Simulation summary

When delta-YH2 (Fm-3m) is calculated with r2SCAN+rVV10, the total magnetic moment per formula unit is 0.00 μB.
We ran DFT (r2SCAN) on CaMnGe2O6 (C2/c) and found that its total magnetic moment per formula unit is 0.00 μB.
When nickel tin antimonide (NiSn2Sb) (I-42d, #122) is calculated with r2SCAN+rVV10, the total magnetic moment per formula unit is 0.00 μB.
When B6Bi4O15 (C2/c, #15) is calculated with DFT (r2SCAN), the total magnetic moment per formula unit is 0.00 μB.
We ran r2SCAN+rVV10 on intermetallic Ca2Ir2Ga (Immm, #71) and found that its total magnetic moment per formula unit is 0.00 μB.
We ran DFT-PBEsol on intermetallic Ni2Cu (Immm, #71) and found that its total magnetic moment per formula unit is 0.90 μB.
When TlCuSe4 (P212121) is calculated with r2SCAN+rVV10, the total magnetic moment per formula unit is 0.00 μB.
When Ca2Mo2O12RbRe (C2/c, #15) is calculated with DFT (r2SCAN), the total magnetic moment per formula unit is 0.00 μB.
When Ni4IrB3 (I4/mcm) is calculated with DFT (r2SCAN), the total magnetic moment per formula unit is 0.00 μB.
We ran r2SCAN+rVV10 on bismuth manganese sulfide (Bi2MnS4) (Fd-3m, #227) and found that its total magnetic moment per formula unit is 0.00 μB.
When yttrium platinum germanide (Y16Pt7Ge8) (Pm, #6) is calculated with DFT (r2SCAN) (remark: the magnetic order is undecided), the total magnetic moment per formula unit is 0.87 μB.
When La2AlI3 (P-3m1) is calculated with DFT-PBEsol (remark: the magnetic order is undecided), the total magnetic moment per formula unit is 0.99 μB.